{"formula": "Sc₃Hf₂N₄", "sg": "C2/m", "xc": "r2SCAN", "volume of the unit cell (Z = 2) [Å³]": 230.7, "volume per atom [Å³]": 12.81}
{"formula": "Mn2SiGe", "sg": "P21", "xc": "PBE", "volume of the unit cell [Å³]": 97.98, "number of atoms in the cell": 8}
{"formula": "K2CoO3", "sg": "Cmce", "xc": "HSE06", "volume of the unit cell [Å³]": 829.4, "number of formula units Z": 8}
{"formula": "magnesium sulfide (MgS)", "sg": "F-43m", "xc": "MACE-MPA-0 (machine-learned potential)", "volume of the unit cell (8 atoms) [Å³]": 185.9}